Calculations on Pd8Ga2P (space group C2/m) with DFT (r2SCAN) yield a ΔEf of -0.53 eV/atom.
Calculations on Cr1 Te4 Ti1 V1 (201̄) (space group Cm, monoclinic) with DFT (r2SCAN) yield a γ_surf of 0.29 J m-2.
With hybrid DFT (HSE06), we obtain for K3 O8 Sc1 V2 (space group P3̄m1, trigonal) an ε_inf of 3.19, a real part of the refractive index of 1.79, a birefringence Δn of 0.014, a sub-bandgap reflectance of 0.080 and an electronic polarisability of 21.5 Å³ per formula unit.
Calculations on Ge1 In1 Se1 (0001) (space group R3̄m, rhombohedral) with r²SCAN+rVV10 yield a γ_surf of 0.13 J m-2.
With r²SCAN+rVV10, we obtain for Ni5 Si1 Te2 (space group I4/mmm, tetragonal) a CIELAB lightness L* of 82, a CIELAB a* of -1, a yellowness (b*) of 8 and a chroma C* of 8.
With r²SCAN+rVV10, we obtain for GaSnTe (space group R-3m) a shear modulus G of 15.9 GPa, an E-modulus of 40.2 GPa, a Poisson's ratio of 0.26, a volumetric mass density of 5.44 g/cm3, a K of 27.0 GPa and a universal anisotropic index of 0.57.
Calculations on Fe2P2O7 (space group C2/m) with r²SCAN+U shifted to the HSE06 gap yield an index of refraction at 31° to the a-axis for a wavelength of 589 nm of 1.73, a n(589 nm) at 10° from the b axis of 1.75 and a principal index of refraction at λ = 589 nm with vibration direction 46° from c of 1.76.
With DFT (r2SCAN), we obtain for Cu7 Fe1 (space group I4/mmm, tetragonal) (remark: doubtful: it includes the strain energy of another functional's geometry) a ΔEf of 0.10 eV/atom.